{"compound": "Cr₃Se₄ (chromium selenide)", "space_group": "Fd3̄m", "method": "r²SCAN", "magnetic moment [μB per formula unit]": 10.00}
{"compound": "La₂FeVS₆ (lanthanum iron vanadium sulfide)", "space_group": "Fm3̄m", "method": "GGA-PBEsol", "remark": "another spin order may be lower", "total magnetic moment [μB/formula unit]": 3.58}
{"compound": "Li₂VO₃ (lithium vanadium oxide)", "space_group": "C2/c", "method": "r2SCAN+U", "magnetic moment [μB per formula unit]": 0.00}
{"compound": "intermetallic IrRh₂Co₉", "space_group": "P6̄2m", "method": "GGA-PBE", "remark": "another spin order may be lower", "net magnetic moment [μB/formula unit]": 16.9}
{"compound": "cubic spinel CuO₄Rh₂", "method": "HSE", "net moment per formula unit [μB]": 1.00}
{"compound": "ZrPdAl", "space_group": "P-62c", "method": "r²SCAN", "total spin moment [μB per formula unit]": 0.00}
{"compound": "intermetallic V₄InAl", "space_group": "P4/mmm", "method": "r²SCAN", "magnetic moment [μB per formula unit]": 0.00}
{"compound": "TiSnO₄ (titanium tin oxide)", "space_group": "I4₁md", "method": "HSE", "net moment per formula unit [μB]": 0.00}
{"compound": "Li₁₃I₁₇ (lithium iodide)", "space_group": "Fmm2", "method": "r2SCAN+D4", "magnetic moment [μB per formula unit]": 0.00}
{"compound": "beta-mercuric chromate", "method": "r²SCAN", "magnetic moment [μB/formula unit]": 0.00}
{"compound": "BaBi₂O₅ (barium bismuth oxide)", "space_group": "Cmcm", "method": "r²SCAN", "total magnetic moment per formula unit [μB]": 0.00}
{"compound": "F₂MnNiO₂", "space_group": "Cmmm", "method": "r2SCAN+rVV10", "total magnetic moment per formula unit [μB]": 0.00}
{"compound": "Fe3Co2Ni", "space_group": "P4/mmm", "method": "GGA-PBE", "magnetic moment [μB/formula unit]": 12.53}
{"compound": "Y4Mn5ZrO15", "space_group": "P1", "method": "r2SCAN+U", "net magnetic moment [μB per formula unit]": 0.00}
{"compound": "Li₂CaCo₂N₂ (lithium calcium cobalt nitride)", "space_group": "Cmmm", "method": "r²SCAN", "total spin moment [μB per formula unit]": 0.00}
{"compound": "BaFeO₃ (barium iron oxide)", "space_group": "P3̄m1", "method": "r2SCAN+U", "total magnetic moment per formula unit [μB]": 0.00}
{"compound": "intermetallic Co₄AgFe", "space_group": "Pmm2", "method": "DFT-LDA", "remark": "another spin order may be lower", "total spin moment [μB/formula unit]": 8.77}
{"compound": "Heusler Cu₂NiSn", "method": "rVV10", "net moment [μB/formula unit]": 0.00}
{"compound": "Sb₃SeZr₅", "space_group": "P6₃/mcm", "method": "r²SCAN", "magnetic moment per formula unit [μB]": 0.00}
{"compound": "F₃H₄NS", "space_group": "P1̄", "method": "r2SCAN+D4", "net moment per formula unit [μB]": 0.00}
{"compound": "Ga₃Ge₂O₁₄SbSr₃", "space_group": "P321", "method": "HSE", "net magnetic moment [μB per formula unit]": 0.00}
{"compound": "chalcopyrite BCuS₂", "method": "r2SCAN+rVV10", "total magnetic moment [μB/formula unit]": 0.00}
{"compound": "rock-salt barium sulfide", "space_group": "Fm3̄m", "method": "r2SCAN+rVV10", "total magnetic moment [μB per formula unit]": 0.00}
{"compound": "Ba₄Np₃S₁₀ (barium neptunium sulfide)", "space_group": "I4/mmm", "method": "r2SCAN+rVV10", "net magnetic moment [μB per formula unit]": 0.00}